TM gives In<sub>2</sub>Y<sub>6</sub>O (Fm-3m, #225) a volume of the unit cell (Z = 4) of 891.9 Å³.

DFT (r2SCAN) predicts that Ti2Nb6C4AsP3 (Cm) has a volume of the unit cell of 433.6 Å³ and a number of atoms in the cell of 32.

DFT-PBEsol predicts that Fe<sub>2</sub>BaSe<sub>3</sub> (Cmcm, #63) has a volume of the unit cell of 517.4 Å³ and a number of formula units Z of 4.

PET-OMat-S (machine-learned potential) gives Ti2MoGa2 (P4/mbm) a volume of the unit cell (Z = 2) of 159.4 Å³ and a volume per atom of 15.94 Å³.

r2SCAN+rVV10 predicts that VSiO<sub>2</sub> (R-3m, #166) has a volume of the unit cell (hexagonal axes, 12 atoms) of 114.7 Å³ and a volume per atom of 9.555 Å³.

DFT (r2SCAN) gives In<sub>3</sub>Pd<sub>2</sub>Ag<sub>4</sub>Au<sub>3</sub> (P3m1, #156) a volume of the unit cell (12 atoms) of 219.8 Å³ and a volume per atom of 18.32 Å³.

DFT (r2SCAN) predicts that Ag<sub>2</sub>Cs<sub>3</sub>Cl<sub>3</sub>Br<sub>2</sub> (I4/mmm, #139) has a volume of the unit cell (Z = 2) of 743.2 Å³.

r2SCAN+rVV10 gives InCsF<sub>3</sub> (Fm-3m, #225) a volume of the unit cell (Z = 8) of 808.4 Å³.

PBE+U gives Rh<sub>2</sub>NiF<sub>8</sub> (P2<sub>1</sub>/c, #14) a volume of the unit cell (22 atoms) of 275.9 Å³ and a volume per atom of 12.54 Å³.

DFT-PBEsol predicts that Sc<sub>3</sub>SbTe<sub>2</sub> (Immm, #71) has a volume of the unit cell (Z = 2) of 293.6 Å³.

SCAN+rVV10 predicts that Al<sub>2</sub>CuIrW<sub>2</sub> (F222, #22) has a volume of the unit cell of 348.8 Å³ and a number of atoms in the cell of 24.

DFT (LDA) predicts that InBNSb (P3m1, #156) has a volume of the unit cell of 128.6 Å³ and a number of formula units Z of 2.

MACE-MPA-0 (machine-learned potential) predicts that K<sub>4</sub>OI<sub>2</sub> (I4/mmm, #139) has a volume of the unit cell (14 atoms) of 503.7 Å³.

DFT (LDA) predicts that Zr<sub>2</sub>S<sub>3</sub>Se (Cm, #8) has a volume of the unit cell (12 atoms) of 258.9 Å³ and a volume per atom of 21.57 Å³.

DFT-PBEsol predicts that AlCuPt (P-3m1, #164) has a volume of the unit cell of 81.07 Å³ and a number of atoms in the cell of 6.

DFT (r2SCAN) predicts that Al<sub>2</sub>Nb<sub>2</sub>Hf (P4/mbm, #127) has a volume of the unit cell of 178.4 Å³ and a number of formula units Z of 2.

DFT-PBE predicts that NiRuSi<sub>4</sub> (R-3m, #166) has a volume of the unit cell (hexagonal axes, 18 atoms) of 257.8 Å³.

DFT (r2SCAN) predicts that Pu<sub>3</sub>HgK<sub>4</sub>O<sub>12</sub> (Im-3m, #229) has a volume of the unit cell of 616.8 Å³ and a number of atoms in the cell of 40.

DFT (r2SCAN) predicts that Rb2AgVS4 (Fddd) has a volume of the unit cell (64 atoms) of 1841 Å³.

MACE-MPA-0 (machine-learned potential) gives NiMnHf<sub>2</sub> (P4/mmm, #123) a volume of the unit cell of 63.42 Å³ and a number of atoms in the cell of 4.

DFT (r2SCAN) gives Rh<sub>3</sub>PtO<sub>7</sub> (P-1, #2) a volume of the unit cell of 235.6 Å³ and a number of atoms in the cell of 22.

DFT (r2SCAN) gives Tc2Pd4N (R-3m) a volume of the unit cell (hexagonal axes, Z = 3) of 278.7 Å³.

DFT (r2SCAN) predicts that gasparite-(La) (LaAsO<sub>4</sub>) has a volume of the unit cell of 333.6 Å³ and a number of formula units Z of 4.

GFN1-xTB (tight binding) predicts that SnSi3CGe3 (Cm) has a volume of the unit cell (Z = 2) of 322.0 Å³.

DFT-PBEsol gives Ti<sub>2</sub>ScMgN (P4/mmm, #123) a volume of the unit cell (Z = 1) of 76.87 Å³.

TPSS gives orthorhombic Ba1 Ca1 Hf2 O6 (Amm2) a volume of the unit cell (20 atoms) of 284.3 Å³.

r2SCAN+rVV10 predicts that InTeF<sub>7</sub> (P2<sub>1</sub>, #4) has a volume of the unit cell of 273.6 Å³, a number of formula units Z of 2 and a volume per atom of 15.20 Å³.

r2SCAN+rVV10 gives Mg<sub>4</sub>Te<sub>3</sub>S (Pmm2, #25) a volume of the unit cell (8 atoms) of 242.2 Å³ and a volume per atom of 30.27 Å³.

PET-MAD-S 1.6 (machine-learned potential) gives SnAg<sub>2</sub>SSe<sub>2</sub> (Cmc2<sub>1</sub>, #36) a volume of the unit cell (Z = 4) of 636.7 Å³ and a volume per atom of 26.53 Å³.

DFT-PBEsol gives CoMo<sub>2</sub>W (R-3m, #166) a volume of the unit cell (hexagonal axes) of 172.7 Å³, a number of formula units Z of 3 and a volume per atom of 14.39 Å³.

DFT-PBEsol predicts that Ga<sub>2</sub>NAs (P3m1, #156) has a volume of the unit cell of 66.53 Å³ and a number of formula units Z of 1.

PET-OMAD-S (machine-learned potential) predicts that HgZnTe<sub>2</sub> (P-4m2, #115) has a volume of the unit cell of 124.6 Å³ and a number of formula units Z of 1.